HSE06 gives Ti₃MgLa₂Sr₂O₁₂ (P1) a total magnetic moment of 0.00 μB/formula unit.

PBEsol predicts that neodymium monoantimonide (I4/mmm) has a total magnetic moment of 0.00 μB/formula unit.

r2SCAN gives Li2LaNb2O7 (I4/mmm) a total magnetic moment of 0.00 μB/formula unit.

r2SCAN gives SrLaInSiO6 (R3) a total magnetic moment of 0.00 μB/formula unit.

r2SCAN gives Ga₄Sb₃P (I-42m) a total magnetic moment of 0.00 μB/formula unit.

HSE06 predicts that PtFe₂Mn (R-3m) (remark: not the ground state) has a total magnetic moment of 10.73 μB/formula unit.

r2SCAN predicts that Pt3CuIn2 (P6/mmm) has a total magnetic moment of 0.00 μB/formula unit.

HSE06 predicts that Co3Al (Fm-3m) has a total magnetic moment of 5.35 μB/formula unit.

r2SCAN+rVV10 predicts that FeLu₂KS₆ (R-3) (remark: another spin order may be lower) has a total magnetic moment of 2.91 μB/formula unit.

PBE predicts that manganese germanium diarsenide (I-42d) has a total magnetic moment of 0.00 μB/formula unit.

r2SCAN gives Mg₂PdIr₂MnTi₂ (P-4m2) (remark: another spin order may be lower) a total magnetic moment of 2.95 μB/formula unit.

r2SCAN predicts that Ru₂Cr₂La₃SrO₁₂ (Pmc2₁) has a total magnetic moment of 3.0 μB/formula unit.